{"formula": "Pt5Al2Si", "sg": "#55", "xc": "PBE", "unit cell volume (Z = 2) [Å³]": 237.6}
{"formula": "Sr2CuO2Cl2", "sg": "I4/mmm", "xc": "PBE", "unit cell volume [Å³]": 257.0, "number of formula units Z": 2, "volume per atom [Å³]": 18.36}